Calculated properties

Crystal, Symmetry, Method, Result
TlKS4, P1, r2SCAN+rVV10 shifted to the HSE06 gap, refractive index at 589 nm (nearly perpendicular to the bc plane) 2.32; refractive index at 589 nm (at 28° from b) 2.67; refractive index at 589 nm (at 32° from c) 3.07
C4H8Cd3N6O10S2, P21/c, r2SCAN+rVV10 shifted to the HSE06 gap, refractive index at 589 nm (along b) 1.58; refractive index at 589 nm (perpendicular to the bc plane) 1.69; refractive index at 589 nm (along c) 1.73
CH5N5O6PbS, P-1, r2SCAN+rVV10 shifted to the HSE06 gap, refractive index at 589 nm (at 26° from b) 1.76; refractive index at 589 nm (at 34° from c) 1.91; refractive index at 589 nm (at 38° from a) 1.93
CeNa2P2, P-3m1, r2SCAN shifted to the HSE06 gap, refractive index at 589 nm (across c) 3.90; refractive index at 589 nm (along c) 3.28
VTiLa2S6, P21/c, r2SCAN shifted to the HSE06 gap, refractive index at 589 nm (nearly perpendicular to the ab plane) 0.99; refractive index at 589 nm (along b) 1.86; refractive index at 589 nm (at 3° from a) 2.17
CoWP2O8, P21/m, r2SCAN+U shifted to the HSE06 gap, refractive index at 589 nm (at 38° from c) 1.88; refractive index at 589 nm (at 40° from a) 1.90; refractive index at 589 nm (along b) 1.98
Na2RbBO3, Pmmn, r2SCAN shifted to the HSE06 gap, refractive index at 589 nm (along a) 1.59; refractive index at 589 nm (along b) 1.57; refractive index at 589 nm (along c) 1.61
Ce2Cs2O5, C2/m, r2SCAN shifted to the HSE06 gap, refractive index at 589 nm (along b) 1.87; refractive index at 589 nm (at 44° from a) 1.89; refractive index at 589 nm (at 34° from c) 1.95